| Compound | Symmetry | Theory | Result |
|---|---|---|---|
| Ir5Ta2Si | Pmm2 | r2SCAN | unit-cell volume (80 atoms) 1226 Å³ |
| TaYSe4 | P-6m2 | r2SCAN+D3(BJ) | unit-cell volume (Z = 1) 149.0 Å³ |